Calculated properties

We ran r2SCAN+rVV10 on Ca2ZnSb2 [P21/c] and found that its electrons per atom (filled shells, Zn 3d) is 10, its band centre from the valence band top (filled shells, Zn 3d) is -7.79 eV, its electrons per atom (filled shells, Sb 5s) is 1.8, its band centre from the valence band top (filled shells, Sb 5s) is -9.27 eV, its electrons per atom (filled shells, Sb 5p) is 4.8 and its band centre from the valence band top (filled shells, Sb 5p) is -2.20 eV.